First-principles data

r²SCAN predicts that hexagonal Sr2Mg17 (P63/mmc) has an elastic constant C11 of 68.4 GPa, an elastic constant C12 of 20.2 GPa, an elastic constant C13 of 13.1 GPa, an elastic constant C33 of 77.0 GPa and an elastic constant C44 of 20.0 GPa.